DFT results

[PBEsol] rubidium calcium rhodium fluoride RbCaRhF6 (F-43m, #216): cell volume (36 atoms) = 499.1 Å³
[PET-MAD-S 1.6 (machine-learned potential)] copper titanium sulfide CuTiS2 (P-3m1, #164): cell volume = 61.26 Å³, number of atoms in the cell = 4
[PET-OMat-S (machine-learned potential)] titanium nickel phosphide TiNi4P2 (P42/mnm, #136): cell volume (14 atoms) = 164.2 Å³
[r2SCAN+D3(BJ)] α-O (C2/m, #12): cell volume (4 atoms) = 71.19 Å³
[HSE06] La-Fe-Ru-Bi compound La6FeRuBi2 (R3m, #160): cell volume (hexagonal axes) = 921.7 Å³, number of formula units Z = 3
[r2SCAN] orthorhombic BeSiN2 (Pna21): cell volume (Z = 4) = 133.3 Å³
[r2SCAN] Ti2TaMo2 (R-3m): cell volume (hexagonal axes) = 246.2 Å³, number of formula units Z = 3
[LDA] GePb4C5 (R3m, #160): cell volume (hexagonal axes) = 526.6 Å³, number of atoms in the cell = 30, volume per atom = 17.55 Å³
[PBEsol] indium scandium nitride InScN2 (Pna21, #33): cell volume = 236.6 Å³, number of formula units Z = 4
[SevenNet-l3i5 (machine-learned potential)] copper tin oxide Cu3Sn4O12 (Im-3, #204): cell volume (38 atoms) = 455.2 Å³
[SevenNet-l3i5 (machine-learned potential)] GeZrO4 (Pmn21, #31): cell volume (Z = 2) = 138.3 Å³, volume per atom = 11.52 Å³
[r2SCAN] half-Heusler TiNiSn (F-43m): cell volume (Z = 4) = 205.9 Å³
[r2SCAN+D3(BJ)-ATM] Rb2SnBrI3 (Immm, #71): cell volume = 647.4 Å³, number of formula units Z = 2
[r2SCAN+rVV10] Ba-Cd-Bi compound BaCdBi2 (I4/mmm, #139): cell volume = 534.9 Å³, number of formula units Z = 4
[r2SCAN] sodium lithium oxide Na2Li8O5 (P4/nmm, #129): cell volume = 261.9 Å³, number of atoms in the cell = 30
[r2SCAN] ZnAu(CN)3 (Ima2, #46): cell volume = 751.4 Å³, number of formula units Z = 4
[r2SCAN] Pd-Zr-In compound Pd2ZrIn (Fm-3m, #225): cell volume = 285.0 Å³, number of atoms in the cell = 16, volume per atom = 17.81 Å³
[PBE] potassium yttrium gold chloride K2YAuCl6 (Fm-3m, #225): cell volume = 1228 Å³, number of formula units Z = 4, volume per atom = 30.71 Å³
[r2SCAN] silver gallium aluminum sulfide Ag2GaAlS4 (I-4, #82): cell volume = 341.2 Å³, number of atoms in the cell = 16
[r2SCAN+rVV10] Sb3Te2 (P-3m1, #164): cell volume (Z = 6) = 960.9 Å³
[r2SCAN] Ba-Au-Sn compound Ba3Au2Sn4 (C2/m, #12): cell volume (Z = 2) = 600.7 Å³, volume per atom = 33.37 Å³
[CHGNet 0.3.0 (machine-learned potential)] cesium platinum fluoride Cs2PtF6 (P-3m1, #164): cell volume (9 atoms) = 182.9 Å³
[r2SCAN] Ti3AgAu2Al3 (Cmcm): cell volume = 612.0 Å³, number of formula units Z = 4
[PBEsol] Y6O (P-31m): cell volume = 184.8 Å³, number of formula units Z = 1